Simulation summary

Task: estimate the r2SCAN result for ZnCr$_{2}$O$_{7}$ (zinc bichromate) (space group No. 4).
Answer: average Bader volume of Zn 9.8 Å³, average Bader volume of Cr 7.4 Å³ and average Bader volume of O 17.5 Å³

Q: What does r2SCAN give for MAB phase manganese aluminium boride?
A: The intraband plasma frequency is 3.74 eV, the root-mean-square Fermi velocity is 3.78 ×10⁵ m/s, the product of resistivity and mean free path is 14.0 ×10⁻¹⁶ Ω m², the minimum unscreened plasma frequency is 3.48 eV, the largest principal plasma frequency is 3.95 eV and the best-axis ρλ is 13.0 ×10⁻¹⁶ Ω m².

Task: estimate the r2SCAN result for the La-Ir-Pd-Ag compound La$_{2}$IrPdAg (space group No. 129).
Answer: ε″ (interband, 0.5 eV) 43, ε″ (interband, 0.75 eV) 38, ε″ (interband, 1 eV) 28, ε″ (interband, 1.25 eV) 20, ε″ (interband, 1.5 eV) 22 and ε″ (interband, 2 eV) 20

Task: estimate the r2SCAN+rVV10 result for tetragonal strontium magnesium tungstate(100).
Answer: valence band maximum below the vacuum level 6.02 eV

Task: estimate the r2SCAN result for VPt (space group P4/mmm).
Answer: intraband plasma frequency 4.82 eV, root-mean-square Fermi velocity 4.52 ×10⁵ m/s, product of resistivity and mean free path 10.2 ×10⁻¹⁶ Ω m², minimum unscreened plasma frequency 4.52 eV, largest principal plasma frequency 5.37 eV and best-axis ρλ 9.44 ×10⁻¹⁶ Ω m²

Task: estimate the r2SCAN+rVV10 with HSE06 band edges result for a Pr$_{\mathrm{Ba}}$ center in Ba-Mg-Bi compound BaMg$_{5}$Bi$_{4}$ (space group No. 164) (defect formation energy minimized over growth conditions).
Answer: E$_{form}$ at the VBM (q = +1) -0.48 eV and E$_{form}$ at the VBM (q = 0) 0.11 eV

Task: estimate the r2SCAN result for Ag7O8(NO3) (space group Fmm2).
Answer: intraband plasma frequency 2.24 eV, root-mean-square Fermi velocity 2.42 ×10⁵ m/s, product of resistivity and mean free path 25.7 ×10⁻¹⁶ Ω m², minimum unscreened plasma frequency 2.03 eV, largest principal plasma frequency 2.34 eV and best-axis ρλ 23.7 ×10⁻¹⁶ Ω m²

Task: estimate the BEEF-vdW result for Co$_{4}$Fe$_{11}$MnNi$_{2}$Pd$_{2}$ (space group No. 107).
Answer: DOS near E$_{F}$ (about ±0.4 eV) 0.944 states/eV per atom, spin polarization near the Fermi level -35.27 % and largest local spin magnetic moment μ$_{spin}$ 2.891 μ_B

Task: estimate the HSE06 result for the Hf-Nb-Cu compound Hf$_{2}$Nb$_{2}$Cu (space group No. 139).
Answer: mean atomic volume 18.5 A^3/atom

Q: What does r2SCAN+rVV10 shifted to the HSE06 gap give for the silver bromide AgBr$_{5}$ (space group No. 11)?
A: The calculated excess of the optical onset over the energy gap is 0.26 eV, the direct-transition absorption onset at α = 10 × 10⁴ cm⁻¹ is 2.73 eV, the α$_{direct}$ at λ = 589 nm is 0.00 per μm and the photovoltaic efficiency limit of a 0.5 μm film from direct optical transitions is 8.3 %.

Task: estimate the BEEF-vdW result for Li2SnGeSe4 (space group Cm).
Answer: calculated E$_{gap}$ 1.38 eV

Q: What does r2SCAN+U give for the calcium nickel ruthenium oxide CaNiRuO$_{6}$ (space group No. 5) (for T = 600 K)?
A: The lattice thermal conductivity κ$_{L}$ of an individual 100 nm crystallite along the a axis is 2.9 W/m-K, the b-axis lattice thermal conductivity of a single 100 nm grain is 2.5 W/m-K and the lattice thermal conductivity along the c axis within a single 100 nm grain is 1.4 W/m-K.